DFT results

## TiNH (F$\bar{4}$3m, cubic)
SCAN results
theoretical bandgap: 0.71 eV